1. BaNi4F12 in Im-3: r2SCAN net moment 6.00 μB/formula unit
2. tetragonal CoAg7 in No. 139: PBEsol (remark: not the ground state) net moment 1.65 μB/formula unit
3. TiNbF6 in Fm-3m: mTASK (remark: another spin order may be lower) net moment 3.00 μB/formula unit
4. Ti3Fe4Al in I4/mmm: r2SCAN net moment 0.00 μB/formula unit
5. monoclinic Rb2Pt3Nb2O12 in No. 12: r²SCAN+rVV10 net moment 0.00 μB/formula unit
6. rhombohedral La2CuFeO6 in No. 148: r²SCAN+U net moment 3.0 μB/formula unit
7. orthorhombic Ac2Hg2Sn3 in No. 65: r2SCAN net moment 0.00 μB/formula unit
8. triclinic Cu2ZnTcO6 in No. 2: r²SCAN+rVV10 (remark: the magnetic order is undecided) net moment 0.00 μB/formula unit
9. alpha-MnSe: HSE06 (remark: not the ground state) net moment 5.00 μB/formula unit
10. cubic Co2Pd2O7 in No. 227: r²SCAN+U net moment 4.00 μB/formula unit
11. cubic LiMn2Te4 in No. 227: HSE06 (remark: another spin order may be lower) net moment 7.00 μB/formula unit
12. SnMo6S8 in R-3: PBEsol net moment 0.00 μB/formula unit
13. tetragonal FePtNi6 in No. 123: PBEsol net moment 6.92 μB/formula unit
14. monoclinic Pd3Au2 in No. 12: r²SCAN+rVV10 (remark: the magnetic order is undecided) net moment 0.31 μB/formula unit
15. trigonal PbBiOsO6 in No. 163: r2SCAN net moment 1.00 μB/formula unit
16. RaPd5 in Pnma: r2SCAN net moment 0.00 μB/formula unit